Calculated properties

cubic Na2MoO3(SeO3) (No. 198); r²SCAN; gap slope with pressure: 33.5 meV/GPa; calculated gap slope with log volume: -1.57 eV; calculated least direct gap slope with log volume: -1.43 eV; hydrostatic bulk modulus: 47.0 GPa
cubic ZrAuAl (No. 216); r²SCAN; gap slope with pressure: 0.8 meV/GPa; calculated gap slope with log volume: -0.10 eV; calculated least direct gap slope with log volume: -0.10 eV; hydrostatic bulk modulus: 128 GPa
Ba3P14 (P21/c); r²SCAN; gap slope with pressure: -68.8 meV/GPa; calculated gap slope with log volume: 1.53 eV; calculated least direct gap slope with log volume: 1.92 eV; hydrostatic bulk modulus: 22.3 GPa
monoclinic SrGe(AsO4)2 (No. 12); r²SCAN; gap slope with pressure: 56.0 meV/GPa; calculated gap slope with log volume: -3.61 eV; calculated least direct gap slope with log volume: -2.63 eV; hydrostatic bulk modulus: 64.4 GPa
C9H11NOS (P-1); r²SCAN+rVV10; gap slope with pressure: -134 meV/GPa; calculated gap slope with log volume: 1.43 eV; calculated least direct gap slope with log volume: 1.12 eV; hydrostatic bulk modulus: 10.7 GPa
monoclinic Y(OH)2I (No. 11); r²SCAN+rVV10; gap slope with pressure: 32.7 meV/GPa; calculated gap slope with log volume: -1.06 eV; calculated least direct gap slope with log volume: -1.06 eV; hydrostatic bulk modulus: 32.6 GPa
rhombohedral CuIrS2 (No. 166); r²SCAN; gap slope with pressure: 2.6 meV/GPa; calculated gap slope with log volume: -0.31 eV; calculated least direct gap slope with log volume: 0.46 eV; hydrostatic bulk modulus: 118 GPa
rhombohedral cadmium oxide (No. 160); r²SCAN; gap slope with pressure: -0.9 meV/GPa; calculated gap slope with log volume: 0.10 eV; calculated least direct gap slope with log volume: 0.10 eV; hydrostatic bulk modulus: 106 GPa; vs lab value: CdO (Fm-3m): bulk modulus = 140 GPa
triclinic C8H20Br2CoO6 (No. 2); r²SCAN+rVV10; gap slope with pressure: -23.1 meV/GPa; calculated gap slope with log volume: 0.30 eV; calculated least direct gap slope with log volume: 0.29 eV; log moment slope with log volume: -0.01; hydrostatic bulk modulus: 13.1 GPa
cubic beryllium carbide (No. 225); r²SCAN; gap slope with pressure: 2.5 meV/GPa; calculated gap slope with log volume: -0.53 eV; calculated least direct gap slope with log volume: -2.07 eV; hydrostatic bulk modulus: 207 GPa
orthorhombic barium yttrium oxide (No. 63); r²SCAN; gap slope with pressure: -8.1 meV/GPa; calculated gap slope with log volume: 0.99 eV; calculated least direct gap slope with log volume: 0.94 eV; hydrostatic bulk modulus: 123 GPa
trigonal CsMo3I3Cl4 (No. 163); r²SCAN+U+rVV10; gap slope with pressure: -5.5 meV/GPa; calculated gap slope with log volume: 0.07 eV; calculated least direct gap slope with log volume: 0.07 eV; hydrostatic bulk modulus: 12.2 GPa